Computed values

Q: What does r2SCAN meta-GGA give for orthorhombic nickel platinum antimonide (Ni$_{5}$Pt$_{2}$Sb) in Fmmm?
A: The spin wave (SW) bandwidth W$_{SW}$ is 370 meV.

Task: estimate the r2SCAN meta-GGA result for trigonal RhPt$_{4}$Cu$_{7}$ intermetallic in P-3m1.
Answer: spin wave (SW) bandwidth W$_{SW}$ 260 meV

Q: What does r2SCAN meta-GGA give for 15R-BaMnO3 in R-3m?
A: The spin wave (SW) bandwidth W$_{SW}$ is 83 meV and the lowest magnon velocity is 12 km s⁻¹.